Simulation summary

Within DFT-r2SCAN, intermetallic LaPd [Pnma] is found to have a width of the hyperbolic frequency range of 0.00 eV and an interband ε_2 averaged over 800–2500 nm of 33.
Within DFT-r2SCAN, intermetallic Ca₃Mg₄Pt₄ [Immm] is found to have a width of the hyperbolic frequency range of 0.00 eV and an interband ε_2 averaged over 800–2500 nm of 37.
Within DFT-r2SCAN, MgRhP [Pnma] is found to have a width of the hyperbolic frequency range of 0.00 eV and an interband ε_2 averaged over 800–2500 nm of 26.
the yttrium palladium platinum silicide Y₂PdPt₄Si₃ [P4̄m2] was studied in DFT-r2SCAN, where its width of the hyperbolic frequency range equals 0.00 eV and its interband ε_2 averaged over 800–2500 nm equals 34.
VMo [Cmmm] was studied in DFT-r2SCAN, where its width of the hyperbolic frequency range equals 0.00 eV and its interband ε_2 averaged over 800–2500 nm equals 39.
Within DFT-r2SCAN, the scandium gold selenide Sc₂AuSe [Cmcm] is found to have a width of the hyperbolic frequency range of 0.00 eV and an interband ε_2 averaged over 800–2500 nm of 26.
Sr2NiZn6 [P-3m1] was studied in DFT-r2SCAN, where its width of the hyperbolic frequency range equals 0.00 eV and its interband ε_2 averaged over 800–2500 nm equals 47.
the barium gold gallium silicide Ba₂Au₄GaSi₃ [P4̄m2] was studied in DFT-r2SCAN, where its width of the hyperbolic frequency range equals 0.00 eV and its interband ε_2 averaged over 800–2500 nm equals 26.
Sr2Cu2Ga [C2/c] was studied in DFT-r2SCAN, where its width of the hyperbolic frequency range equals 0.00 eV and its interband ε_2 averaged over 800–2500 nm equals 37.
Within r²SCAN+rVV10, PdRh2Te6 [P-31m] is found to have a width of the hyperbolic frequency range of 0.00 eV and an interband ε_2 averaged over 800–2500 nm of 30.
Within DFT-r2SCAN, FeCo6 [R-3m] is found to have a width of the hyperbolic frequency range of 0.00 eV and an interband ε_2 averaged over 800–2500 nm of 16.
Y2Cu [Pnma] was studied in DFT-r2SCAN, where its width of the hyperbolic frequency range equals 0.00 eV and its interband ε_2 averaged over 800–2500 nm equals 30.
Within DFT-r2SCAN, Sr2RhN2 [I4/mmm] is found to have a width of the hyperbolic frequency range of 0.00 eV and an interband ε_2 averaged over 800–2500 nm of 3.6.
Within r²SCAN+rVV10, Y5Te3 [P63/mcm] is found to have a width of the hyperbolic frequency range of 0.00 eV and an interband ε_2 averaged over 800–2500 nm of 36.
Y2PtGa2 [C2/m] was studied in DFT-r2SCAN, where its width of the hyperbolic frequency range equals 0.00 eV and its interband ε_2 averaged over 800–2500 nm equals 34.
LaPtCu4 [P-6m2] was studied in DFT-r2SCAN, where its width of the hyperbolic frequency range equals 0.00 eV and its interband ε_2 averaged over 800–2500 nm equals 55.